First-principles data

Calculations on Pb1 S1 Se1 Sn1 (No. 160) (pressure: 1 GPa) with r²SCAN yield a unit-cell edge length a of 4.216 Å, a density ρ of 6.847 g/cm^3 and a ΔV/V of -2.355 %.